Computed values

[a calculation of masses (PBEsol's bands fitted to HSE06's, with spin-orbit coupling)] hexagonal zirconium dichloride (ZrCl2) (space group P-6m2, hexagonal): HSE06 Fermi surface complexity factor for electrons = 4.2, n-type DOS effective mass md* at the HSE06 level = 1.89 m_0, HSE06 conduction-band effective mass in the light-mass direction = 0.73 m_0, maximum eigenvalue of the electron effective mass tensor at the HSE06 level = 0.73 m_0, HSE06 minimum direct CB1–CB2 splitting near the CBM = 0.77 eV, assured electron Fermi-surface complexity factor Nv*K* at the HSE06 level = 4.2